At the r²SCAN level, tetragonal TiNi5Al2 (space group I4/mmm, No. 139) shows a mean Bader atomic volume of titanium of 9.1 Å3, a mean Bader atomic volume of nickel of 14.5 Å3 and a mean Bader atomic volume of aluminum of 5.6 Å3.
According to r²SCAN, elpasolite Cs2KLuF6 has a mean Bader atomic volume of cesium of 36.2 Å3, a mean Bader atomic volume of potassium of 18.0 Å3, a mean Bader atomic volume of lutetium of 11.6 Å3 and a mean Bader atomic volume of fluorine of 17.2 Å3.
At the r²SCAN level, monoclinic Sc4Nb2Si3C3 (space group C2/c, No. 15) shows a mean Bader atomic volume of scandium of 10.5 Å3, a mean Bader atomic volume of niobium of 13.2 Å3, a mean Bader atomic volume of silicon of 24.1 Å3 and a mean Bader atomic volume of carbon of 14.7 Å3.
At the r²SCAN+rVV10 level, TlAgPuTe3 (space group Cmcm) shows a mean Bader atomic volume of thallium of 30.5 Å3, a mean Bader atomic volume of silver of 21.6 Å3, a mean Bader atomic volume of plutonium of 21.8 Å3 and a mean Bader atomic volume of tellurium of 38.0 Å3.
At the r²SCAN+rVV10 level, monoclinic Tl3AgNp2S6 (space group C2/m, No. 12) shows a mean Bader atomic volume of thallium of 28.9 Å3, a mean Bader atomic volume of silver of 20.2 Å3, a mean Bader atomic volume of neptunium of 19.0 Å3 and a mean Bader atomic volume of sulfur of 26.8 Å3.
According to r²SCAN, tetragonal CeFe2Ge2 (space group I4/mmm, No. 139) has a mean Bader atomic volume of cerium of 20.1 Å3, a mean Bader atomic volume of iron of 13.9 Å3 and a mean Bader atomic volume of germanium of 20.0 Å3.
According to r²SCAN+U, orthorhombic BiMn2O2(AsO4) (space group Pnma, No. 62) has a mean Bader atomic volume of bismuth of 21.0 Å3, a mean Bader atomic volume of manganese of 11.4 Å3, a mean Bader atomic volume of arsenic of 7.8 Å3 and a mean Bader atomic volume of oxygen of 14.7 Å3.
According to r²SCAN, hexagonal Zr5Al (space group P-62m, No. 189) has a mean Bader atomic volume of zirconium of 21.9 Å3 and a mean Bader atomic volume of aluminum of 23.3 Å3.